B1 NaCl, +2.4% biaxial strain in the (110) plane, other dimensions held by GW (G0W0 from LDA) -> calculated band gap 7.87 eV; vs measured: unstrained NaCl (Fm-3m): band gap = 8.6 eV (298 K)
C2H15MgNO11S [P-1, no. 2] by r²SCAN+rVV10 -> calculated band gap 5.94 eV